DFT results

r²SCAN predicts that the iron aluminum silicide FeAlSi (space group No. 99) has a smallest principal value of the plasma frequency tensor of 3.37 eV, a max. eigenvalue of the ω_p tensor of 3.86 eV, a ħω_p,a of 3.86 eV, a ħω_p,b of 3.86 eV, a c-axis plasma frequency of 3.37 eV and an rms Fermi velocity of 4.57 10⁵ m/s.